## Ge2O(BO3)2 [Cm]
AFQMC on cohesion (with the RPA's size correction) results
AFQMC cohesive energy: 5.69 eV per atom
relative correlation contribution to the cohesive energy: 32 %

## SrBe2N2 [I4/mcm]
AFQMC on cohesion (with the RPA's size correction) results
AFQMC cohesive energy: 4.906 eV per atom
relative correlation contribution to the cohesive energy: 34 %